DFT results

Calculations on F-43m GaP(110) on R-3c AlF3(10-14) with r²SCAN+rVV10 yield a work of separation of 0.68 J/m², a shortest distance across of 2.03 Å and an interface dipole of -1.49 eV.
Calculations on C2H3KN4O4 in P21/c with r²SCAN+rVV10 yield a shear modulus of 11.8 GPa, a Young's modulus of 30.4 GPa, a Poisson ratio of 0.29, a density of 2.08 g/cm³, a hydrostatic bulk modulus of 22.6 GPa and a universal anisotropy index of 1.3.
Calculations on Tl2AgPbBr6 in P21/c with r²SCAN+rVV10 yield a plasma frequency of 1.75 eV, a rms Fermi velocity of 3.98 ×10⁵ m/s, a resistivity times mean free path of 65.5 ×10⁻¹⁶ Ω m², a lowest plasma frequency of 1.34 eV, a highest plasma frequency of 2.02 eV and a resistivity times mean free path along best axis of 56.0 ×10⁻¹⁶ Ω m².
With r2SCAN, we obtain for NbIr2Zn in I4/mmm a nearest neighbours (Ir–Zn) of 2.71 Å and a nearest neighbours (Nb–Ir) of 2.71 Å.
Calculations on sodium zinc orthosilicate (Na2ZnSiO4) in Pc with r2SCAN (remark: signs depend on the cell's orientation) yield a piezoelectric strain coefficient (d31) of 0.4 pC/N, a piezoelectric strain coefficient (d32) of -0.4 pC/N, a piezoelectric strain coefficient (d33) of 0.1 pC/N and a piezoelectric strain coefficient (d35) of 6.7 pC/N.
With HSE06, we obtain for FrReBr6 in C2/c a calculated band gap of 0.41 eV.
With PBEsol, we obtain for Pd2B in I4/mcm a density of states within about 0.4 eV of the Fermi level of 0.386 states/eV per atom.
Calculations on the O 1s core level of thortveitite (scandium disilicate) (reference: IrO2, in space group 136) with r2SCAN yield a binding energy from the valence band top of 528.58 eV, a binding energy shift of -1.42 eV, an initial state part of the shift of -3.89 eV and a screening part of the shift of 2.47 eV.
Calculations on Sr4Zr3O10 in I4/mmm ([100] axis strained by +3%, remaining dimensions unchanged) with HSE06 yield a calculated smallest direct gap of 5.038 eV, an energy relative to the unstrained cell of 10.84 meV/atom and a uniaxial stress, positive in tension of 7.788 GPa.
With r2SCAN, we obtain for Ta2Ni2Ru in P4/mbm a permittivity at 633 nm (ε1) of 13 and a permittivity at 633 nm (ε2) of 24.
Calculations on TaMo2Cr in F-43m with r2SCAN yield a volume of 15.1 Å³ per atom.
With r²SCAN+rVV10 with HSE06 band edges, we obtain for KLaTe2(10-11) deposited on LiNbO3(11-20) a valence offset (film less substrate) of 3.42 eV and a conduction offset (film less substrate) of 0.34 eV.
Calculations on MgPd7As2 in I4/mmm with r2SCAN yield an electron phonon coupling lambda of 0.23, a three lowest branches share of lambda of 26 %, a superconducting temperature of 0.00 K, a superconducting temperature anisotropic of 0.00 K, a Sommerfeld coefficient with phonon enhancement of 8.4 mJ/(K² mol of formula units) and a states of both spins at Fermi level of 0.29 per eV per atom.
Calculations on CuAgSn in Immm with r2SCAN yield a colour CIELAB (L*) of 89, a colour CIELAB (a*) of 3, a colour CIELAB (b*) of 12 and a colour CIELAB (C*) of 12.
Calculations on Ca vacancy in CaTi2O5 in Pbam (in the growth that favours it most) with r²SCAN with HSE06 band edges (remark: further charges may be stable) yield a formation energy with Fermi level at valence band top (charge +1) of 2.41 eV, a formation energy with Fermi level at valence band top (charge 0) of 3.74 eV and a formation energy with Fermi level at valence band top (charge -2) of 6.52 eV.
Calculations on a H(i)-Be(B) pair in cubic boron nitride with HSE06 yield a metastable transition level above valence band (0/-1) of 5.58 eV, a metastable transition level below conduction band (0/-1) of 0.21 eV, a metastable transition level above valence band (-1/-2) of 4.41 eV and a metastable transition level below conduction band (-1/-2) of 1.39 eV.